r2SCAN meta-GGA gives CuAg (Pmmn) a lowest optical phonon frequency at Γ (imaginary shown as negative) of 83.99 cm-1, a mean coefficient of linear thermal expansion at T = 300 K of 19.48 ppm/°C, a thermodynamic Grüneisen parameter γth at 300 K of 2.635, a molar heat capacity at constant pressure and 300 K of 50.82 J/(mol K) and a standard entropy at 298.15 K of 79.52 J/(mol K). r2SCAN meta-GGA predicts that Nb3Cu (Pm-3n) has a lowest optical phonon frequency at Γ (imaginary shown as negative) of 97.50 cm-1, a mean coefficient of linear thermal expansion at T = 300 K of 8.271 ppm/°C, a thermodynamic Grüneisen parameter γth at 300 K of 1.777, a molar heat capacity at constant pressure and 300 K of 100.12 J/(mol K) and a standard entropy at 298.15 K of 145.04 J/(mol K). DFT (PBEsol) gives Cs2HgSnTe4 (I-42m) a lowest optical phonon frequency at Γ (imaginary shown as negative) of 26.61 cm-1, a mean coefficient of linear thermal expansion at T = 300 K of 27.94 ppm/°C, an α⊥c(300 K) of 33.32 ppm/°C, a linear expansion coefficient α∥c at 300 K of 17.19 ppm/°C, a thermodynamic Grüneisen parameter γth at 300 K of 1.264 and a molar heat capacity at constant pressure and 300 K of 202.56 J/(mol K). DFT (PBEsol) predicts that Ti2HfCN2 (I4/mmm) has a lowest optical phonon frequency at Γ (imaginary shown as negative) of 188.4 cm-1, a mean coefficient of linear thermal expansion at T = 300 K of 7.474 ppm/°C, a thermodynamic Grüneisen parameter γth at 300 K of 2.022, a molar heat capacity at constant pressure and 300 K of 115.92 J/(mol K) and a standard entropy at 298.15 K of 107.70 J/(mol K).